Computed values

When Y2ScHfP4 [P2/m] is calculated with DFT (r2SCAN), the bare Drude plasma energy is 4.23 eV, the energy of the lowest-lying plasmon is 17.63 eV, the absorptance averaged over the solar spectrum in the opaque limit is 60 %, the daylight transmittance of a 10 nm film is 38 %, the width of the hyperbolic region is 0.00 eV and the average imaginary part of the interband relative permittivity (800–2500 nm) is 3.4. We ran DFT (r2SCAN) on tetragonal MgZr₄Pd₅ [No. 123] and found that its bare Drude plasma energy is 5.23 eV, its smallest principal Drude plasma energy ħω_p is 4.37 eV, its energy of the lowest-lying plasmon is 11.46 eV, its plasmonic figure of merit −ε′/ε″ at 633 nm is 0.96, its absorptance averaged over the solar spectrum in the opaque limit is 34 % and its daylight transmittance of a 10 nm film is 48 %.